Formula  Space group  Functional  Size of the spin polarisation at Fermi level [%]
ordered LuVGe0.25Si0.75  No. 38  DFT (r2SCAN)  5